DFT results

1. SnAsTe (P-3m1, no. 164), start: HSE06: G0W0 from HSE06 with spin-orbit coupling margin of the class by G0W0 0.38 eV